Simulation summary

Task: estimate the DFT (PBEsol) result for C3 Nb5 Ta1 (space group Cm, No. 8).
Answer: unit cell volume 246.9 Å³ and number of formula units Z 2

Q: What does DFT (PBEsol) give for Ir3 Ru1 (space group R-3m, No. 166)?
A: The unit cell volume (hexagonal axes) is 166.4 Å³ and the number of formula units Z is 3.